DFT results

According to r2SCAN meta-GGA, Ta5VIr2 (space group P-4m2) has an optical dielectric constant (real part, 633 nm) of 3.3 and an imaginary part of the dielectric function at 633 nm of 40.
At the r2SCAN meta-GGA level, SrZn3Al2 intermetallic (space group P6/mmm) shows an optical dielectric constant (real part, 633 nm) of -14 and an imaginary part of the dielectric function at 633 nm of 28.
At the r2SCAN meta-GGA level, Y2PdAl intermetallic (space group Fm-3m) shows an optical dielectric constant (real part, 633 nm) of -0.63 and an imaginary part of the dielectric function at 633 nm of 11.
At the r2SCAN meta-GGA level, MgRuIr2Ga4 (space group R-3m) shows an optical dielectric constant (real part, 633 nm) of -1.7 and an imaginary part of the dielectric function at 633 nm of 23.